DFT results

## HfNbNi<sub>2</sub> (space group P4/nmm)
r²SCAN results
unit cell volume (Z = 2): 121.0 Å³
volume per atom: 15.12 Å³

## CCaMn (space group P4<sub>2</sub>/nnm)
r²SCAN results
unit cell volume: 209.6 Å³
number of formula units Z: 4
volume per atom: 17.47 Å³

## Sc3AlN (space group Pm-3m)
r²SCAN results
unit cell volume (Z = 1): 85.40 Å³

## Cd<sub>3</sub>In (space group Pm-3m)
r2SCAN+rVV10 results
unit cell volume (4 atoms): 88.68 Å³

## ZrNi2Zn3 (space group P6/mmm)
DFT-LDA results
unit cell volume (Z = 1): 79.12 Å³

## Ti2VCu (space group P42/mmc)
r²SCAN results
unit cell volume (8 atoms): 115.0 Å³
volume per atom: 14.37 Å³

## LaO<sub>2</sub>SV (space group P4/mmm)
PET-OMat-S (machine-learned potential) results
unit cell volume: 77.31 Å³
number of atoms in the cell: 5
volume per atom: 15.46 Å³

## FeO<sub>5</sub>ScTi (space group P2<sub>1</sub>/c)
r2SCAN+U results
unit cell volume: 338.2 Å³
number of formula units Z: 4

## kesterite Cu<sub>2</sub>Se<sub>4</sub>SnZn
r²SCAN results
unit cell volume: 369.8 Å³
number of formula units Z: 2

## Nb<sub>2</sub>O<sub>10</sub>TaV (space group Pm)
GGA-PBEsol results
unit cell volume (Z = 1): 187.3 Å³
volume per atom: 13.38 Å³

## AsSSc<sub>2</sub> (space group R-3m)
r²SCAN results
unit cell volume (hexagonal axes, Z = 3): 229.6 Å³

## Au3AsSe4 (space group P-43m)
HSE results
unit cell volume: 180.5 Å³
number of formula units Z: 1

## NiPd<sub>3</sub>Ti (space group C2/m)
r²SCAN results
unit cell volume: 281.2 Å³
number of formula units Z: 4

## Bi<sub>2</sub>Cl<sub>8</sub>Hg<sub>3</sub>S<sub>2</sub> (space group C2/m)
r2SCAN+D3(BJ) results
unit cell volume (30 atoms): 799.4 Å³
volume per atom: 26.65 Å³

## AsIn<sub>6</sub>Sb<sub>5</sub> (space group Pm)
GGA-PBEsol results
unit cell volume: 402.6 Å³
number of atoms in the cell: 12
volume per atom: 33.55 Å³

## CCu<sub>6</sub>Se (space group P-6m2)
GGA-PBEsol results
unit cell volume (8 atoms): 98.81 Å³
volume per atom: 12.35 Å³

## Hf<sub>2</sub>O<sub>8</sub>RuTi (space group C222)
MACE-MPA-0 (machine-learned potential) results
unit cell volume (Z = 2): 317.4 Å³
volume per atom: 13.22 Å³

## RuTa<sub>2</sub>W (space group P4/mmm)
GGA-PBEsol results
unit cell volume: 64.01 Å³
number of atoms in the cell: 4

## Be<sub>2</sub>Co<sub>3</sub>Nb<sub>3</sub>P (space group P-62m)
r²SCAN results
unit cell volume (9 atoms): 109.4 Å³
volume per atom: 12.15 Å³

## MgMoN2 (space group P63/mmc)
r²SCAN results
unit cell volume: 78.56 Å³
number of formula units Z: 2

## vacancy-ordered double perovskite Rb2PdBr6 (space group Fm-3m)
r²SCAN results
unit cell volume: 1149 Å³
number of atoms in the cell: 36

## Ti3AgN2 (space group P63/mmc)
GGA-PBEsol results
unit cell volume: 143.4 Å³
number of atoms in the cell: 12

## LiVOsSi (space group F-43m)
r²SCAN results
unit cell volume (16 atoms): 200.4 Å³
volume per atom: 12.52 Å³

## CsRbNa2Cu2P2 (space group Pm)
GGA-PBEsol results
unit cell volume: 212.5 Å³
number of atoms in the cell: 8
volume per atom: 26.57 Å³